Calculated properties

1. Pt2 Ru1 Ta1 (P4/mmm): r2SCAN volume-normalized absorption cross section of a small nanosphere in water (400–700 nm) 7.4 μm²/μm³, volume-normalized absorption cross section of a small nanosphere in water (700–1350 nm) 3.1 μm²/μm³
2. 81.7SnO$_{2}$–18.3Ga$_{2}$O$_{3}$ glass (mol%): r2SCAN+rVV10 (remark: a learned potential made the glass; this method failed its lab check; its conductivities tend to be low) AF thermal conductivity at 600 K 0.968 W/(m·K)
3. Br6 Ge1 Na2 Sn1 (R3): PBEsol min. optical phonon freq. at Γ (imag. as negative) 38.15 cm⁻¹, mean clamped-ion dielectric constant 5.206, n$_{avg}$ (long-wavelength limit, mean over directions) 2.282
4. MgCr3O(PO4)3 (P21/m): HSE06 magnitude of the largest Cr magnetic moment within atomic spheres 2.47 μB
5. Ca2 Sr13 (P$\bar{1}$): r2SCAN C11 22.1 GPa, C12 4.5 GPa, C13 9.8 GPa, C22 27.4 GPa, C23 5.5 GPa, C33 21.6 GPa
6. Li4 Nb1 O12 Ta3 (R3), v$_\text{Li}$ center, site 3a at 0 0 0.5: r2SCAN with HSE06 band edges E$_{ZPL}$ (electron capture, initial charge 0) 4.24 eV, relaxation energy E$_{rel}$ (electron capture, initial charge 0) 1.38 eV, mean phonon energy E$_{ph}$ for capture of an electron by the 0 charge state 52 meV, S (Huang–Rhys, lower bound) for e⁻ capture at q = 0 26.4, classical barrier for electron capture by multiphonon emission at a center of charge 0 1.47 eV, photoluminescence peak energy for radiative recombination of a conduction-band electron with the defect in charge state 0 2.85 eV
7. F2 O1 Pb2 (P4$_{2}$/nmc), positive charge carriers (holes): r2SCAN with spin–orbit coupling maximum power factor divided by relaxation time at 300 K 15 ×10¹⁰ W/(m K² s), maximum power factor divided by relaxation time at 600 K 19 ×10¹⁰ W/(m K² s), maximum power factor divided by relaxation time at 900 K 20 ×10¹⁰ W/(m K² s)
8. 33.3Al$_{2}$O$_{3}$–53.3MgO–13.3SiO$_{2}$ glass (mol%): r2SCAN+rVV10 (remark: a learned potential made the glass) mean Born charge of Al 2.63 e, mean Born charge of Mg 2.01 e, mean Born charge of O -1.80 e, mean Born charge of Si 3.04 e